Computed values

crystal & symmetry & theory & result \\
\hline
monoclinic In$_7$La$_3$Rh$_4$ & C2/m & r²SCAN & energy above the convex hull 58 meV/atom; atomisation energy per atom 4.27 eV/atom; DOS(E$_F$) 0.50 per eV per atom; unrenormalized Sommerfeld coefficient γ$_0$ 16.5 mJ/(mol K²); calculated density 8.54 g/cm^3 \\
hexagonal CHfScSn & P6$_3$mc & r²SCAN & energy above the convex hull 46 meV/atom; atomisation energy per atom 6.16 eV/atom; DOS(E$_F$) 0.24 per eV per atom; unrenormalized Sommerfeld coefficient γ$_0$ 2.28 mJ/(mol K²); calculated density 8.30 g/cm^3; E$_{form}$ (SOC) -0.845 eV/atom \\